Simulation summary

Calculations on cubic ZnKF<sub>3</sub> with BLYP yield a unit cell volume (Z = 1) of 72.10 Å³ and a volume per atom of 14.42 Å³. With GGA-PBEsol, we obtain for Pb5Ge2S5Se2 [R3m] a unit cell volume (hexagonal axes, Z = 3) of 1027 Å³ and a volume per atom of 24.46 Å³. With rev-vdW-DF2, we obtain for CdGa4Sb4Se [Imm2] a unit cell volume (Z = 2) of 588.0 Å³. With GGA-PBEsol, we obtain for Al<sub>2</sub>GaNi<sub>2</sub> [P3m1] a unit cell volume (Z = 1) of 67.62 Å³. Calculations on Ni4SiP7 [P1] with r²SCAN yield a unit cell volume (12 atoms) of 177.6 Å³. Calculations on Pt2SmSi2 [P4/nmm] with r²SCAN yield a unit cell volume (Z = 2) of 174.9 Å³ and a volume per atom of 17.49 Å³. Calculations on Sn<sub>2</sub>Mn<sub>3</sub>Ta<sub>3</sub> [P-6m2] with PET-OMat-S (machine-learned potential) yield a unit cell volume of 138.8 Å³ and a number of formula units Z of 1. With PET-OMat-S (machine-learned potential), we obtain for CrV<sub>3</sub>Ta<sub>2</sub> [R-3m] a unit cell volume (hexagonal axes) of 267.2 Å³ and a number of atoms in the cell of 18. Calculations on ZrCl<sub>3</sub> [P6<sub>3</sub>/mcm] with DFT-LDA yield a unit cell volume of 189.7 Å³ and a number of formula units Z of 2. With r²SCAN, we obtain for GaPdHf<sub>2</sub> [Amm2] a unit cell volume (8 atoms) of 147.6 Å³ and a volume per atom of 18.45 Å³. Calculations on Ir<sub>6</sub>VTa [P-6m2] with r²SCAN yield a unit cell volume of 115.2 Å³ and a number of atoms in the cell of 8. Calculations on CrN [I4/mmm] with GGA-PBE yield a unit cell volume (4 atoms) of 35.40 Å³ and a volume per atom of 8.851 Å³. With r²SCAN+U, we obtain for NiV<sub>2</sub>O<sub>10</sub>P<sub>2</sub> [P2<sub>1</sub>/c] a unit cell volume (Z = 2) of 339.0 Å³ and a volume per atom of 11.30 Å³. Calculations on CoRe<sub>3</sub>Er<sub>2</sub> [P6<sub>3</sub>/mmc] with r²SCAN yield a unit cell volume of 210.2 Å³ and a number of atoms in the cell of 12. Calculations on WMoCSi [P3m1] with GGA-PBEsol yield a unit cell volume (4 atoms) of 49.38 Å³ and a volume per atom of 12.35 Å³. Calculations on In2Ga3As3P2 [R3m] with N12 yield a unit cell volume (hexagonal axes) of 705.5 Å³, a number of formula units Z of 3 and a volume per atom of 23.52 Å³. With r²SCAN, we obtain for Al<sub>5</sub>Ni [P4/mmm] a unit cell volume (6 atoms) of 87.36 Å³. With GGA-PBEsol, we obtain for Ti<sub>3</sub>TaSi<sub>8</sub> [Pmm2] a unit cell volume of 168.9 Å³, a number of atoms in the cell of 12 and a volume per atom of 14.08 Å³. With GGA-PBE, we obtain for Fe2Cu5Al [Pbam] a unit cell volume (Z = 2) of 196.2 Å³ and a volume per atom of 12.26 Å³. Calculations on Cu<sub>2</sub>SiSe<sub>2</sub>S [Cmc2<sub>1</sub>] with r²SCAN yield a unit cell volume of 467.8 Å³ and a number of atoms in the cell of 24. With r²SCAN, we obtain for AlHf3N2 [P63/mmc] a unit cell volume of 170.9 Å³ and a number of formula units Z of 2. Calculations on TaReSi [Ima2] with PET-MAD-S 1.6 (machine-learned potential) yield a unit cell volume of 532.9 Å³ and a number of atoms in the cell of 36. Calculations on Al<sub>3</sub>Co<sub>4</sub>Cr [P4/mmm] with GGA-PBEsol yield a unit cell volume of 89.96 Å³ and a number of atoms in the cell of 8. Calculations on ordered K2.5Rb0.5Au2Br0.5Cl0.5 [Imm2] with PBEsol+D3 yield a unit cell volume (24 atoms) of 647.4 Å³. With r²SCAN+rVV10, we obtain for Cs<sub>2</sub>S<sub>4</sub>O<sub>13</sub> [C2/c] a unit cell volume of 1284 Å³ and a number of formula units Z of 4. Calculations on Hf<sub>2</sub>B<sub>2</sub>N [R-3m] with r²SCAN yield a unit cell volume (hexagonal axes) of 317.7 Å³ and a number of atoms in the cell of 30. Calculations on AcMnAs2 [P4/nmm] with r²SCAN yield a unit cell volume of 190.9 Å³ and a number of formula units Z of 2. With r²SCAN+rVV10, we obtain for LuAl3Se6 [P-31m] a unit cell volume (20 atoms) of 506.8 Å³. With SevenNet-l3i5 (machine-learned potential), we obtain for ScPb2TaO6 [I4/m] a unit cell volume of 274.0 Å³ and a number of formula units Z of 2. With LAK, we obtain for Cu<sub>2</sub>Cs<sub>3</sub>I<sub>5</sub> [Pnma] a unit cell volume (Z = 4) of 1763 Å³ and a volume per atom of 44.07 Å³. With r²SCAN+D3(BJ)-ATM, we obtain for C<sub>8</sub>H<sub>10</sub>O<sub>4</sub> [P2<sub>1</sub>] a unit cell volume (Z = 2) of 370.4 Å³. With GGA-PBE, we obtain for Cu4TiS4 [Cm] a unit cell volume (18 atoms) of 344.9 Å³ and a volume per atom of 19.16 Å³.